Simulation summary

Crystal  Symmetry  Functional  Result
Rb2LiRhBr6  Fm-3m  HSE06 under pressure (with PBEsol's cells and pressures)  derivative of the HSE06 energy gap with respect to ln V 0.65 eV; dE_g/d ln V of the lowest direct gap (HSE06) 0.57 eV
ZnTl2Br4  #132  HSE06, on r2SCAN+rVV10's cells  derivative of the HSE06 energy gap with respect to ln V 4.73 eV; pressure derivative of the HSE06 energy gap -284.1 meV per GPa
Sr4SiI4  #12  HSE06, on r2SCAN's cells  derivative of the HSE06 energy gap with respect to ln V 3.41 eV; pressure derivative of the HSE06 energy gap -222.0 meV per GPa